Simulation summary

At the DFT-r2SCAN level, orthorhombic Y2AuIn (No. 38) shows an interband ε2 (3 eV) of 6.4 and an interband ε2 (5 eV) of 8.0. According to r2SCAN+U and HSE06, melilite Sr2CoGe2O7 has an elastic constant (C11) of 132 GPa, an elastic constant (C12) of 74.5 GPa, an elastic constant (C13) of 54.1 GPa, an elastic constant (C33) of 139 GPa, an elastic constant (C44) of 30.5 GPa and an elastic constant (C66) of 44.1 GPa. At the DFT-r2SCAN level, orthorhombic ZnSiN2 (No. 33) (temperature: 600 K) shows a lattice thermal conductivity (a) of 20 W/(m K), a lattice thermal conductivity (b) of 21 W/(m K) and a lattice thermal conductivity (c) of 23 W/(m K). At the r2SCAN with HSE06 band edges level, tin substituting for antimony in half-Heusler ScPdSb (remark: Its formation energy is below zero at every Fermi level, so either the crystal takes up this defect in bulk, or a competing phase that would limit it isn't listed) shows a transition level above valence band (0/-1) of 0.02 eV and a transition level below conduction band (0/-1) of 0.45 eV. According to r2SCAN with HSE06 band edges, a missing copper atom in orthorhombic Cu2MoO4 (No. 70) (remark: further charges may be stable) has a transition level above valence band (0/-1) of 0.60 eV and a transition level below conduction band (0/-1) of 1.94 eV. According to r2SCAN+rVV10 with HSE06 band edges, HfO2(210) (Pca2_1) on top of ScAl3N4(010) (Cm) [wurtzite (11-20)] has a valence offset (film less substrate) of -1.61 eV and a conduction offset (film less substrate) of -0.61 eV. According to r2SCAN+rVV10, trigonal EuMg2Bi2 (No. 164) has a rms displacement along one axis at 298 K (Eu) of 0.112 Å, a rms displacement along one axis at 298 K (Mg) of 0.117 Å and a rms displacement along one axis at 298 K (Bi) of 0.103 Å. According to DFT-r2SCAN, CaPd3B (Pm-3m) has a volume of 16 Å³ per atom. At the DFT-r2SCAN level, monoclinic Ba8IrIn2 (No. 12) shows a magnetisation of 0.049 T and a spin polarisation at Fermi level of -12 %. At the r2SCAN+rVV10 level, a (0001)-oriented 1T-CrS2 surface shows a surface energy of 0.3 J/m². According to DFT-HSE06, rhombohedral PbSi3Ge4 (No. 160) (biaxial ε∥ = -0.75%, (0001) plane) has a volume of 23 Å³ per atom. At the r2SCAN+rVV10 with HSE06 band edges level, Cu2SiSe3(010) (Cc) covered by La(0001) (P6_3/mmc) (remark: this method failed a lab check: a barrier's change between two metals on one substrate) shows an electron barrier of 0.138 eV and a hole barrier of 1.28 eV.